Computed values

Bi4 Mo1 O18 Si5 (space group Pm) by DFT-HSE06 (remark: the magnetic order is undecided) => total spin moment 0.00 μB per formula unit
Ti2MoAu (space group P4/mmm) by DFT-r2SCAN => net moment per formula unit 0.00 μB
Cs1 F2 H1 (space group Immm) by DFT-r2SCAN => total magnetic moment 0.00 μB/formula unit
CoPt4Fe3 (space group I4/mmm) by DFT-PBEsol (remark: not the ground state; doubtful) => net magnetic moment 11.8 μB per formula unit